Q: What does N12 give for SrPdBr$_6$ in R$\bar{3}$, rhombohedral?
A: The wavenumber of the lowest-lying optical phonon at the Brillouin zone centre (negative if imaginary) is 47.06 cm^-1.

Q: What does r2SCAN+rVV10 give for MgAl$_2$Te$_4$(100) surface in I$\bar{4}$, tetragonal (atoms: as cut, against: water)?
A: The surface ionisation potential from a semi-local functional is 6.46 eV and the surface semilocal EA is 3.87 eV.

Q: What does r2SCAN with HSE06 band edges give for Dy vacancy in DyNbO4 in I41/a (in the growth that favours it most) (remark: further charges may be stable)?
A: The ΔE$_f$(q = +3) with the Fermi energy at the VBM is 3.45 eV, the ΔE$_f$(q = +1) with the Fermi energy at the VBM is 4.96 eV, the ΔE$_f$(q = 0) with the Fermi energy at the VBM is 6.16 eV, the ΔE$_f$(q = -1) with the Fermi energy at the VBM is 7.34 eV, the ΔE$_f$(q = -2) with the Fermi energy at the VBM is 8.61 eV and the ΔE$_f$(q = -3) with the Fermi energy at the VBM is 9.93 eV.

Q: What does r2SCAN+rVV10 with HSE06 band edges give for C on O's site in SnO in Pmn21?
A: The PL FWHM (300 K, electron capture, initial charge 0) is 0.34 eV.